* cinnabar-type mercuric oxide: r²SCAN + spin-orbit coupling undoped conductivity over relaxation time (a, 900 K) 0.00073 ×10¹⁸ per Ω m s, undoped conductivity over relaxation time (c, 900 K) 0.0018 ×10¹⁸ per Ω m s
* Ba5Hf4S13 (I4/mmm): r²SCAN + spin-orbit coupling (remark: The undoped crystal's own electrons and holes change the coefficient by 10 μV/K or more up to 10¹⁹ per cm³ at 900 K, and the second set's often at heavier doping and lower temperature too. Those values hang on the gap, and on giving electrons and holes the same relaxation time. r2SCAN usually makes a gap too narrow. HSE06 gives these bands a gap of 1.37 eV) undoped conductivity over relaxation time (600 K) 0.0018 ×10¹⁸ per Ω m s, undoped conductivity over relaxation time (900 K) 0.056 ×10¹⁸ per Ω m s
* YInSeS (P-6m2): HSE06 + spin-orbit coupling undoped conductivity over relaxation time (a, 600 K) 3.6e-05 ×10¹⁸ per Ω m s, undoped conductivity over relaxation time (a, 900 K) 0.0033 ×10¹⁸ per Ω m s, undoped conductivity over relaxation time (c, 600 K) 7.3e-05 ×10¹⁸ per Ω m s, undoped conductivity over relaxation time (c, 900 K) 0.0064 ×10¹⁸ per Ω m s
* LuPt2B (#180): r²SCAN + spin-orbit coupling (remark: The undoped crystal's own electrons and holes change the coefficient by 10 μV/K or more up to 10²¹ per cm³ at 300 K, up to 10²¹ at 600 K and up to 10²¹ at 900 K, and the second set's often at heavier doping and lower temperature too. Those values, of which some even have their sign reversed, hang on the overlap, and on giving electrons and holes the same relaxation time. r2SCAN can close a real gap. HSE06 gives these bands no gap) undoped conductivity over relaxation time (300 K) 38 ×10¹⁸ per Ω m s, undoped conductivity over relaxation time (600 K) 42 ×10¹⁸ per Ω m s, undoped conductivity over relaxation time (900 K) 49 ×10¹⁸ per Ω m s